PBEsol run on HfTaO₄ (P4/nmm, No. 129), at 15 GPa (remark: doubtful: the average over energy may be far from the value at the Fermi level itself, and can even change the other way) finished: density of states within about 0.4 eV of the Fermi level = 0.623 states/eV per atom
r2SCAN+rVV10 run on In (101)/ZrSiO₄ (100) interface finished: shortest distance across = 2.37 Å, interface dipole = -0.22 eV
r2SCAN run on Ca₂MgPtO₆ (P2₁/c, No. 14) finished: elastic constant (C11) = 218 GPa, elastic constant (C12) = 112 GPa, elastic constant (C13) = 98.0 GPa, elastic constant (C22) = 227 GPa, elastic constant (C23) = 95.6 GPa, elastic constant (C33) = 248 GPa
r2SCAN + SOC run on ordered MoSe₁.₅S₀.₅ (P-6m2, No. 187) (remark: The undoped crystal's own electrons and holes change the coefficient by 10 μV/K or more up to 10¹⁹ per cm³ at 600 K and up to 10¹⁹ at 900 K, and the second set's often at heavier doping and lower temperature too. Those values, of which some even have their sign reversed, hang on the gap, and on giving electrons and holes the same relaxation time. r2SCAN usually makes a gap too narrow) finished: undoped conductivity over relaxation time (a, 300 K) = 0.00080 ×10¹⁸ per Ω m s, undoped conductivity over relaxation time (a, 600 K) = 0.11 ×10¹⁸ per Ω m s, undoped conductivity over relaxation time (a, 900 K) = 0.71 ×10¹⁸ per Ω m s
r2SCAN run on Gd₃NCl₆ (P-1, No. 2) finished: net magnetic moment = 0.00 μB per atom
r2SCAN+rVV10 run on GaAl3Sb4 (I-42m) finished: formation energy = -0.22 eV per atom
r2SCAN+rVV10 with HSE06 band edges run on MgGeP₂ (001) covered by Zn₃P₂ (001) finished: valence offset (film less substrate) = 0.205 eV, conduction offset (film less substrate) = -0.709 eV
r2SCAN+rVV10 shifted to the HSE06 gap run on NaTl2InCl4 (P2/m) finished: theoretical onset above band gap = 0.16 eV, onset of direct absorption at 10 per μm = 3.33 eV, direct absorption at 589 nm = 0.21 per μm, efficiency of an ideal solar cell 0.5 μm thick by direct absorption = 17.3 %
HSE06 run on Cs6RbKAu4P4 (Cm) finished: density = 5.509 g/cm³, mean distance to the nearest neighbour = 2.997 Å, lattice constant a = 13.02 Å, lattice constant b = 13.40 Å, lattice constant c = 7.641 Å, β of the conventional cell = 124.0 °
r2SCAN+U run on NpF₄ (C2/c, No. 15) finished: net magnetic moment = 0.00 μB per atom
r2SCAN run on Li₄Y₃MnSe₈ (R-3m, No. 166) finished: net magnetic moment = 0.25 μB per atom
HSE06 + SOC run on In₀.₃₇₅Al₀.₆₂₅As₀.₃₇₅Sb₀.₆₂₅/GaSb interface, coherently strained to (001)-oriented GaSb finished: electron barrier from the first layer into the second = -0.165 eV, hole barrier from the first layer into the second = -0.438 eV, theoretical first layer's gap = 1.192 eV, theoretical second layer's gap = 0.589 eV
r2SCAN run on NpPtGa₅ (P4/mmm, No. 123) finished: formation energy = -0.57 eV per atom
r2SCAN+rVV10 run on CdGaSbTe (R3m, No. 160), neutral V_Te, Te-rich finished: formation energy = 2.17 eV
r2SCAN+rVV10 run on Mo₃Ga (110)/Pb₃O₄ (100) interface (remark: this method failed a lab check: work of separation) finished: work of separation = 3.44 J/m²
r2SCAN run on Mo₂IrCo₂Pt₃ (Pmm2, No. 25) finished: formation energy = -0.19 eV per atom